Compound  Space group  Method  Remark  Result
SrCu₂Sb₂  P3̄m1, trigonal  MACE-MPA-0 (machine-learned potential)  -  volume of the unit cell 128.5 Å³; number of formula units Z 1
orthorhombic SiS2  Ibam  DFT (LDA)  doubtful: it relaxed to a cell whose proportions differ from the given one's by over 8%  volume of the unit cell 267.7 Å³; number of atoms in the cell 12
HfTiS₄  P3̄m1, trigonal  r2SCAN+D3(BJ)  -  volume of the unit cell 124.6 Å³; number of formula units Z 1
Gd₂W₂O₉  Cmcm, orthorhombic  DFT-r2SCAN  -  volume of the unit cell (104 atoms) 1306 Å³
LaPtCuGa  R3m, rhombohedral  DFT-r2SCAN  -  volume of the unit cell (hexagonal axes, 12 atoms) 245.4 Å³
In2NSb  Cm  DFT-PBEsol  -  volume of the unit cell 370.6 Å³; number of formula units Z 4
Ge₃Si₂C  I4̄m2, tetragonal  DFT (LDA)  -  volume of the unit cell (Z = 2) 207.4 Å³
Na3TaSSe3  R3m  DFT-HSE06  -  volume of the unit cell (hexagonal axes) 1074 Å³; number of atoms in the cell 24